First-principles data

Formula  Symmetry  experiment  Functional  Remark  ΔE_f [eV per atom]
FeB-type SiTi  -  formation enthalpy = -159 kJ/mol  r2SCAN-L  -  -0.7
Al3Ge3Sc  R-3  -  r²SCAN  -  -0.3
Ni2RuV  P4/mmm  -  r²SCAN  -  -0.2
Rh3Pt  Pm-3m  -  SCAN  -  -0.1
Al3Fe8  R-3m  -  r²SCAN  -  -0.2
LaNaO6Ti2  P4/mmm  -  SCAN  doubtful: it includes the strain energy of another functional's geometry  -3.4
AgTe2Y  P-3m1  -  r²SCAN  -  -1.1
F5Mo  C2/m  formation enthalpy = -1387.4 kJ/mol (monoclinic, 298 K)  optB88-vdW  -  -2.6